Task: estimate the full matrix elements in PBEsol, on HSE06's bands result for MoTe2 (space group R3m).
Answer: hole mobility from full matrix elements 48 cm²/(V s)